CaAuSi (Imm2) by r²SCAN => total spin moment 0.00 μB/formula unit
BeSi2O5 (Ccc2) by r²SCAN => magnetic moment 0.00 μB per formula unit
Mg5Zr (P-62m) by r²SCAN => net moment 0.00 μB/formula unit
Cs3Au2N3 (P-3m1) by r²SCAN+rVV10 => total spin moment per formula unit 0.00 μB
GdCu8Cd3AlSn3Se4S12 (Pm) by r²SCAN (remark: the magnetic order is undecided) => magnetic moment per formula unit 7.00 μB
MgMnTe2 (P-4m2) by DFT-LDA => magnetic moment 0.00 μB/formula unit
CdIn2SnAs4 (I-42m) by r²SCANh => total magnetic moment per formula unit 0.00 μB
Ni3Cu4 (I4/mmm) by WC => net moment 0.77 μB/formula unit